1. Pt3O4 (space group Pm-3n): r2SCAN meta-GGA C11 347 GPa, C12 187 GPa, C44 52.9 GPa
2. C$_{13}$H$_{11}$NO$_4$ (space group P-1): r2SCAN+rVV10 C11 23.1 GPa, C12 10.9 GPa, C13 8.9 GPa, C22 17.4 GPa, C23 7.8 GPa, C33 26.5 GPa
3. Ca1 O6 Te1 Zn2 (space group R3): r2SCAN meta-GGA C15 19.3 GPa
4. Au12 La1 (space group I4/mmm): r2SCAN meta-GGA C11 177 GPa, C12 108 GPa, C13 115 GPa, C33 139 GPa, C44 24.6 GPa, C66 10.6 GPa